HSE06 hybrid DFT run on monoclinic ZrO₂, Cl substitutional on O next to a La substitutional on Zr finished: binding energy of the complex (EF = Ev + Eg/2, energy cost of separating the pair) = 0.66 eV, binding energy of the complex (n-type limit, EF = Ec, energy cost of separating the pair) = 0.50 eV, binding energy of the complex (neutral pair from neutral constituents, energy cost of separating the pair) = 4.78 eV
PBE0 run on α-quartz SiO2 in P3221, S on O's site next to interstitial Cu (remark: S_O–Cu_i(+2) is lower with its parts further apart) finished: binding energy of the complex ((S_O–Cuᵢ)⁺² formed from S_O⁺¹ + Cuᵢ⁺¹, energy cost of separating the pair) = 0.27 eV